Task: estimate the r2SCAN+U result for the random-alloy phase of NixMg1−xO (x = 0.125) (Fm-3m).
Answer: mean abs. μ_spin in Ni spheres 1.69 μB

Q: What does r²SCAN give for LiNdGeO4 (Pbcn)?
A: The electron polaron level depth (E_CBM − ε_pol) is 2.81 eV and the self-trapping energy EST for electrons is 0.67 eV.

Task: estimate the PET-OMAD-S (machine-learned potential) result for AlReGe (P4/nmm).
Answer: lowest optical phonon frequency at Γ (imaginary shown as negative) 116.7 cm-1

Task: estimate the r²SCAN result for BiCaSrF2 (I4mm).
Answer: bismuth 6s occupation number per atom 1.9, bismuth 6s band centre (filled states only, Fermi level at zero) -10.52 eV, bismuth 6p occupation number per atom 4.4, bismuth 6p band centre (filled states only, Fermi level at zero) -1.89 eV, fluorine 2p occupation number per atom 5.8 and fluorine 2p band centre (filled states only, Fermi level at zero) -7.13 eV